| compound | space group | functional | formation energy relative to the convex hull [meV atom⁻¹] | atomization energy per atom [eV per atom] | crystal density [g cm⁻³] |
|---|---|---|---|---|---|
| Mg6PdO8 | Fm-3m | DFT (r2SCAN) | 0.0 | 4.98 | 4.22 |
| C8H18BBr2NO2 | P-1 | r²SCAN+rVV10 | 169 | 4.20 | 1.79 |